Computed values

r2SCAN+rVV10 gives Ca2YI6 (space group P2/m) a net magnetic moment μ of 0.00 Bohr magnetons per atom.